Calculated properties

Formula, Symmetry, Case, Functional, Remark, Result
NaAgTe, P63/mmc, -, DFT-HSE06, -, calculated E_gap 1.06 eV
N-terminated diamond(111) covered by Cu, -, -, r²SCAN with HSE06 band edges, this method failed its lab check, n-type Schottky barrier 0.87 eV; p-type Schottky barrier 4.43 eV
TaGaAl, Cmcm, -, DFT-r2SCAN, -, unscreened free-electron (Drude) plasma energy 4.56 eV; smallest principal Drude plasma energy ħω_p 3.69 eV; position of the lowest plasmon resonance 18.28 eV; solar absorptance αs (opaque) 48 %; T_lum (film thickness 10 nm) 27 %; hyperbolic bandwidth 0.00 eV
ScIn₂AuO₆, P-1, -, DFT-r2SCAN, -, ε(0) 18.6
alpha-Zr2O(PO4)2, C2/m, at 300 K, DFT-r2SCAN, -, third- to second-order force ratio F3/F2 in percent at classical thermal displacements 13; % of heat-carrying phonon scattering from 4ph processes 20; wave-like tunneling share of κL in percent 9
Sb₄SeS₆, P2, -, r²SCAN+rVV10, -, volumetric mass density 4.26 g/cm^3; E_compound − E_competing phases 66 meV atom⁻¹; cohesion energy 3.16 eV atom⁻¹
Y₃Pd₇Ag₂, R-3m, -, DFT-r2SCAN, -, volume 18.6 Å³/atom
glassy S₆₃Si₃₇, -, -, r²SCAN with HSE06's shift, "a learned potential made the glass; this method failed a lab check: Tauc gap, between like materials", calculated band gap energy by the Tauc method 3.178 eV
Ta₄GeSi, I422, -, PET-OMat-S (machine-learned potential), -, lowest zone-center optical phonon frequency (negative if imaginary) 96.65 cm-1
Sc₃O₃(AsO₄), R3m, -, DFT-r2SCAN, -, me* in the ab plane 2.9 m_e; me*[001] 1.3 m_e
Sc₂Au₂Zn, P4/mbm, -, DFT-r2SCAN, -, volume 19.4 Å³/atom
InGaAl₂P₄, Cm, "(001) biaxial strain, ε = -4.5%", DFT-HSE06, -, calculated lowest direct bandgap 2.182 eV
SrCaMnWO6, F-43m, -, r²SCAN+U, -, principal component of the electric field gradient at the strontium site 0.00 ×10²¹ V/m²; principal component of the electric field gradient at the calcium site 0.00 ×10²¹ V/m²; principal component of the electric field gradient at the manganese site -0.017 ×10²¹ V/m²; asymmetry parameter of the electric field gradient at Mn 0.00; Mn NQCC (absolute value) 0.137 MHz; highest Mn NQR frequency 0.041 MHz
NaEr(SO₄)₂, P2₁/m, -, DFT-r2SCAN, -, specific heat capacity at constant volume cV (T = 298 K) 0.516 kJ/(kg K)
CuMoSbO₆, P4₂nm, -, DFT-HSE06, -, calculated E_gap 2.19 eV
TlYbF3, Pm-3m, on the lattice of CsYbF3, HSE06+BSE, -, reflectivity R(λ = 589 nm) 9.567 %; refractive index at a wavelength of 589 nm 1.896
Cu4O(PO4)2, Pnma, -, DFT-HSE06, -, largest magnitude of the magnetisation integrated over one Cu-centred atomic sphere 0.77 μB; largest magnitude of the magnetisation integrated over one O-centred atomic sphere 0.15 μB
Zr5In2Sn, I4/mmm, -, DFT-PBEsol, -, volume 21.4 Å³/atom
CsAcF₄, P4/mmm, -, DFT-r2SCAN, -, bulk modulus K 51 GPa
Ra₂PoSe₂, I4/mmm, -, r²SCAN shifted to the HSE06 gap + spin-orbit coupling, -, ordinary index no at 589 nm (E ⊥ c) 2.58; index of refraction for c-polarized light (589 nm) 3.51
GeSe0.75S1.25, I-42d, random alloy, DFT-HSE06, -, calculated SOC-corrected band gap 2.81 eV
Ag₃CuIn₄Te₈, P-4, "neutral vacancy on the In sublattice (V_In), Wyckoff site 2g, x = 0, y = 0.5, z = 0.75, indium-rich environment", r²SCAN+rVV10, -, defect formation enthalpy ΔHf 2.48 eV
marcasite-type ruthenium diarsenide, Pnnm, hole-type charge carriers, r²SCAN + spin-orbit coupling, "The undoped crystal's own electrons and holes change the coefficient by 10 μV/K or more up to 10¹⁸ per cm³ at 600 K and up to 10²⁰ at 900 K, and the second set's often at heavier doping and lower temperature too. Those values hang on the gap, and on giving electrons and holes the same relaxation time. r2SCAN usually makes a gap too narrow. HSE06 gives these bands a gap of 0.97 eV", Seebeck coefficient α for a doping density of 1e+18/cm³ at 600 K 464 μV K⁻¹; Seebeck coefficient α for a doping density of 1e+19/cm³ at 600 K 518 μV K⁻¹; Seebeck coefficient α for a doping density of 1e+20/cm³ at 600 K 332 μV K⁻¹; Seebeck coefficient α for a doping density of 1e+21/cm³ at 600 K 170 μV K⁻¹
Tl₅Te₂Br, I4/mcm, "neutral vacancy on the Tl sublattice (V_Tl) (12-fold site), relative to the pure elements, supercell of 32 atoms", DFT (LDA), doubtful: it includes the strain energy of another functional's geometry, defect formation enthalpy ΔHf 1.01 eV
Y2Co3Al14, P63/mmc, -, DFT-r2SCAN, -, unscreened free-electron (Drude) plasma energy 2.36 eV; smallest principal Drude plasma energy ħω_p 1.79 eV; position of the lowest plasmon resonance 16.49 eV; solar absorptance αs (opaque) 40 %; T_lum (film thickness 10 nm) 16 %; hyperbolic bandwidth 0.00 eV
RbV₅Se₈, C2/m, -, DFT-r2SCAN, -, density of states at the Fermi level 0.19 per eV per atom
Ca₇SbSi₈Te₈O₄₈, P1, -, r²SCANh, -, volume 11.8 Å³/atom
ilmenite zinc metastannate, -, -, r²SCAN+rVV10, -, formation enthalpy -1.79 eV atom⁻¹
NaBa₃TaO₆, R-3c, "vacancy on the Ba sublattice (V_Ba), growth conditions most conducive to defect formation", r²SCAN with HSE06 band edges, -, defect formation energy at the valence band maximum (q = +2) 2.68 eV; defect formation energy at the valence band maximum (q = +1) 2.68 eV; defect formation energy at the valence band maximum (q = -1) 4.25 eV; defect formation energy at the valence band maximum (q = -2) 5.55 eV
Ba₂BiCoO₆, I4/mmm, -, r²SCAN+U, -, DOS effective mass md* of the conduction band 0.56 m_e; conduction-band effective DOS at 300 K 1.1e+19 cm^-3; energy distance to the next-lowest conduction band with the same spin orientation 0.75 eV; effective mass (holes) 0.74 m_e; hole DOS effective mass 0.90 m_e; VB effective density of states at 300 K 2.1e+19 cm^-3
CaBr₂(010) on top of K₂S(111), -, -, r²SCAN+rVV10, -, work of separation W_sep 0.133 J/m2; shortest interatomic distance across the interface 3.27 Å; interfacial dipole shift 0.356 eV
Sn₂SeS₃, R-3m, -, r²SCAN+rVV10, -, E above hull 8 meV atom⁻¹; cohesion energy 3.64 eV atom⁻¹; volumetric mass density 4.71 g/cm^3; formation energy with SOC -0.489 eV atom⁻¹